First-principles data

Calculations on FeSb (P63/mmc) with r2SCAN meta-GGA (remark: other calculations of this phase find no net moment) yield a net moment of 1.97 μB/formula unit.

Calculations on CoNiRu (P3m1) with DFT (PBEsol) (remark: another spin order may be lower) yield a magnetic moment per formula unit of 2.15 μB.

Calculations on IrMg3 (P63/mmc) with DFT (PBE) yield a total spin moment of 0.00 μB per formula unit.

With r²SCAN+rVV10, we obtain for K2SnTe4Zn (I-42m) a net magnetic moment of 0.00 μB/formula unit.